formula & space group & method & second-order elastic constant C11 [GPa] & second-order elastic constant C12 [GPa] & second-order elastic constant C13 [GPa] & second-order elastic constant C22 [GPa] & second-order elastic constant C23 [GPa] & second-order elastic constant C33 [GPa] \\
\hline
MnAgPO₄ & #2 & r2SCAN+U & 90.7 & 64.8 & 60.5 & 213 & 103 & 162 \\